Calculated properties

r²SCAN run on HfBe13 (space group Fm-3c) finished: bulk modulus = 129 GPa
PET-MAD-S 1.6 (machine-learned potential) run on C14H18Br2At2N2 (space group P-1) finished: lowest optical phonon at the zone centre (negative if imaginary) = 23.80 cm⁻¹